Calculated properties

## R3m BaTiO3(11-20) on I-42m Cu2ZnGeSe4(001)
r²SCAN+rVV10 results
ideal work of separation (W_sep): 0.53 J m⁻²
minimum distance across the interface d_min: 1.93 Å
interfacial dipole energy: -0.75 eV

## trigonal MgBe2N2 (0001)/rhombohedral MgTiO3 (0001) interface
r²SCAN+rVV10 results
ideal work of separation (W_sep): 1.46 J m⁻²
minimum distance across the interface d_min: 2.01 Å
interfacial dipole energy: 2.25 eV

## Y (0001)/TiB (210) interface
r²SCAN+rVV10 results
separation work: 3.04 J m⁻²
work of adhesion (limited to the metal's work of cohesion): 2.42 J m⁻²
Young's contact angle: 0 °
separation between the metal and substrate slabs: 2.13 Å

## Cmcm Pd3S(001) on P63/mmc BN(0001)
r²SCAN+rVV10 results
remark: this method failed a lab check: work of separation
ideal work of separation (W_sep): 0.74 J m⁻²